compound	space group	system	functional	remark	result
Ag2CrF6	P42/mnm	-	r²SCAN	-	T_Curie 145 K; mean-field estimate of the ordering temperature 174 K; paramagnetic Curie temperature θ_p 174 K; magnon bandwidth 59 meV
Ca4PtO6	R-3c, no. 167	electron carriers	HSE06 with spin–orbit coupling	-	S (300 K, doping 1e+18 cm⁻³) -710 μV K⁻¹; S (300 K, doping 1e+19 cm⁻³) -512 μV K⁻¹; S (300 K, doping 1e+20 cm⁻³) -319 μV K⁻¹; S (300 K, doping 1e+21 cm⁻³) -147 μV K⁻¹
La3Pd4	R-3, no. 148	-	r²SCAN	-	ΔE_f -0.86 eV per atom
ZrPdP	P-62m, no. 189	-	vdW-DF2	-	V/N 17.6 Å³/atom
CoSi2(111)/Zr2N2S(0001) stack	-	-	r2SCAN+rVV10	-	minimum atom–atom distance between film and substrate 1.80 Å; interface dipole 0.76 eV
Fe4Al3	I4/mmm, no. 139	-	r²SCAN	-	maximum local magnetic moment 2.69 Bohr magnetons; magnetisation μ_0M 0.00 T; spin polarization ratio at the Fermi energy (absolute value) 0.00 %; E(lowest non-FM order) − E(FM) -14 meV per magnetic atom
Ca2ZnSi	P21/m	-	r²SCAN	-	ΔE_f -0.46 eV per atom
Nb5Te4(100)/As2Te3(001)	-	-	r2SCAN+rVV10 with HSE06 band edges	this method failed a lab check: a barrier's change between two metals on one substrate	φ_Bn 0.31 eV; φ_Bp 0.36 eV